Calculated properties

C₅H₇O₂Tl (space group No. 45), conduction electrons | HSE06+SOC | Seebeck coefficient at 300 K (doping 1e+18 per cm³) -580 μV/K | Seebeck coefficient at 300 K (doping 1e+19 per cm³) -382 μV/K | Seebeck coefficient at 300 K (doping 1e+20 per cm³) -187 μV/K | Seebeck coefficient at 300 K (doping 1e+21 per cm³) -69 μV/K
TiSnGeO₆ (space group No. 163), conduction electrons | r2SCAN+SOC | Seebeck coefficient at 300 K (doping 1e+18 per cm³) -556 μV/K | Seebeck coefficient at 300 K (doping 1e+19 per cm³) -359 μV/K | Seebeck coefficient at 300 K (doping 1e+20 per cm³) -174 μV/K | Seebeck coefficient at 300 K (doping 1e+21 per cm³) -54 μV/K
orthorhombic MgB₁₂C₂, conduction electrons | r2SCAN+SOC | Seebeck coefficient at 300 K (doping 1e+18 per cm³) -548 μV/K | Seebeck coefficient at 300 K (doping 1e+19 per cm³) -354 μV/K | Seebeck coefficient at 300 K (doping 1e+20 per cm³) -181 μV/K | Seebeck coefficient at 300 K (doping 1e+21 per cm³) -46 μV/K
monoclinic SiP₂O₇, conduction electrons | r2SCAN+SOC | Seebeck coefficient at 300 K (doping 1e+18 per cm³) -412 μV/K | Seebeck coefficient at 300 K (doping 1e+19 per cm³) -220 μV/K | Seebeck coefficient at 300 K (doping 1e+20 per cm³) -75 μV/K